Computed values

r2SCAN+rVV10 predicts that orthorhombic Al2Te2Se (Imm2, #44) has a mean net atomic charge of Al from Bader analysis of 2.06 e, a mean net atomic charge of Te from Bader analysis of -1.34 e and a mean net atomic charge of Se from Bader analysis of -1.43 e.

r2SCAN+U predicts that cubic Fr2KCrF6 (Fm-3m, #225) has a mean net atomic charge of Fr from Bader analysis of 0.94 e, a mean net atomic charge of K from Bader analysis of 0.89 e, a mean net atomic charge of Cr from Bader analysis of 2.05 e and a mean net atomic charge of F from Bader analysis of -0.80 e.

r2SCAN+rVV10 predicts that tetragonal BaRuAs (P4/nmm, #129) has a mean net atomic charge of Ba from Bader analysis of 0.95 e, a mean net atomic charge of Ru from Bader analysis of -0.25 e and a mean net atomic charge of As from Bader analysis of -0.70 e.

r2SCAN gives tetragonal TiNi12Ga3 (P4/mmm, #123) a mean net atomic charge of Ti from Bader analysis of 1.45 e, a mean net atomic charge of Ni from Bader analysis of -0.23 e and a mean net atomic charge of Ga from Bader analysis of 0.45 e.

r2SCAN+rVV10 gives orthorhombic Y3InP (Pnma, #62) a mean net atomic charge of Y from Bader analysis of 1.46 e, a mean net atomic charge of In from Bader analysis of -2.21 e and a mean net atomic charge of P from Bader analysis of -2.17 e.

r2SCAN+rVV10 gives tetragonal Rb2MnSiTe4 (I-42m, #121) a mean net atomic charge of Rb from Bader analysis of 0.78 e, a mean net atomic charge of Mn from Bader analysis of 0.97 e, a mean net atomic charge of Si from Bader analysis of 0.86 e and a mean net atomic charge of Te from Bader analysis of -0.84 e.

r2SCAN gives SrSc2In9 (P4/mmm) a mean net atomic charge of Sr from Bader analysis of 1.22 e, a mean net atomic charge of Sc from Bader analysis of 1.38 e and a mean net atomic charge of In from Bader analysis of -0.44 e.

r2SCAN gives monoclinic Sr2Ag3Au2 (C2/m, #12) a mean net atomic charge of Sr from Bader analysis of 1.40 e, a mean net atomic charge of Ag from Bader analysis of -0.32 e and a mean net atomic charge of Au from Bader analysis of -0.92 e.

r2SCAN gives orthorhombic Y2ScPdGa3Ge2 (Amm2, #38) a mean net atomic charge of Y from Bader analysis of 1.60 e, a mean net atomic charge of Sc from Bader analysis of 1.52 e, a mean net atomic charge of Pd from Bader analysis of -1.22 e, a mean net atomic charge of Ga from Bader analysis of -0.18 e and a mean net atomic charge of Ge from Bader analysis of -1.49 e.

r2SCAN+U predicts that rhombohedral Ba4CoRe2O12 (R-3m, #166) has a mean net atomic charge of Ba from Bader analysis of 1.63 e, a mean net atomic charge of Co from Bader analysis of 1.46 e, a mean net atomic charge of Re from Bader analysis of 3.06 e and a mean net atomic charge of O from Bader analysis of -1.18 e.

r2SCAN predicts that monoclinic Rh4Sn3P (Pm, #6) has a mean net atomic charge of Rh from Bader analysis of -0.48 e, a mean net atomic charge of Sn from Bader analysis of 0.67 e and a mean net atomic charge of P from Bader analysis of -0.08 e.

r2SCAN+rVV10 gives monoclinic KCrSnTe3 (P2_1/m, #11) a mean net atomic charge of K from Bader analysis of 0.78 e, a mean net atomic charge of Cr from Bader analysis of 1.05 e, a mean net atomic charge of Sn from Bader analysis of 0.57 e and a mean net atomic charge of Te from Bader analysis of -0.80 e.

r2SCAN gives trigonal Ba3AlSn2O9 (P-3m1, #164) a mean net atomic charge of Ba from Bader analysis of 1.57 e, a mean net atomic charge of Al from Bader analysis of 2.60 e, a mean net atomic charge of Sn from Bader analysis of 2.57 e and a mean net atomic charge of O from Bader analysis of -1.38 e.

r2SCAN gives Sm2Co5B2 (Cmcm) a mean net atomic charge of Sm from Bader analysis of 1.31 e, a mean net atomic charge of Co from Bader analysis of -0.33 e and a mean net atomic charge of B from Bader analysis of -0.49 e.

r2SCAN predicts that Hf5C4O (C2/m) has a mean net atomic charge of Hf from Bader analysis of 2.05 e, a mean net atomic charge of C from Bader analysis of -2.18 e and a mean net atomic charge of O from Bader analysis of -1.50 e.

r2SCAN+rVV10 predicts that monoclinic GeSeF (C2/m, #12) has a mean net atomic charge of Ge from Bader analysis of 1.18 e, a mean net atomic charge of Se from Bader analysis of -0.46 e and a mean net atomic charge of F from Bader analysis of -0.72 e.

r2SCAN predicts that hexagonal YNi2Ga3 (P6/mmm, #191) has a mean net atomic charge of Y from Bader analysis of 1.66 e, a mean net atomic charge of Ni from Bader analysis of -0.48 e and a mean net atomic charge of Ga from Bader analysis of -0.24 e.

r2SCAN gives orthorhombic Ca2Ni9Ga (Cmmm, #65) a mean net atomic charge of Ca from Bader analysis of 1.35 e, a mean net atomic charge of Ni from Bader analysis of -0.31 e and a mean net atomic charge of Ga from Bader analysis of 0.08 e.

r2SCAN+rVV10 gives tetragonal Na4PoS (I4_1/amd, #141) a mean net atomic charge of Na from Bader analysis of 0.82 e, a mean net atomic charge of Po from Bader analysis of -1.60 e and a mean net atomic charge of S from Bader analysis of -1.68 e.

r2SCAN predicts that YSc2Se3 (Immm) has a mean net atomic charge of Y from Bader analysis of 1.70 e, a mean net atomic charge of Sc from Bader analysis of 1.57 e and a mean net atomic charge of Se from Bader analysis of -1.61 e.

r2SCAN gives tetragonal NbS (I4_1md, #109) a mean net atomic charge of Nb from Bader analysis of 1.26 e and a mean net atomic charge of S from Bader analysis of -1.26 e.

r2SCAN predicts that Ti5NbSn3 (P63/mcm) has a mean net atomic charge of Ti from Bader analysis of 0.84 e, a mean net atomic charge of Nb from Bader analysis of 0.19 e and a mean net atomic charge of Sn from Bader analysis of -1.47 e.

r2SCAN gives orthorhombic SrRuO3 (Cmcm, #63) a mean net atomic charge of Sr from Bader analysis of 1.59 e, a mean net atomic charge of Ru from Bader analysis of 1.79 e and a mean net atomic charge of O from Bader analysis of -1.13 e.

r2SCAN predicts that monoclinic Cd2Si2As3P (C2, #5) has a mean net atomic charge of Cd from Bader analysis of 0.60 e, a mean net atomic charge of Si from Bader analysis of 1.55 e, a mean net atomic charge of As from Bader analysis of -0.98 e and a mean net atomic charge of P from Bader analysis of -1.35 e.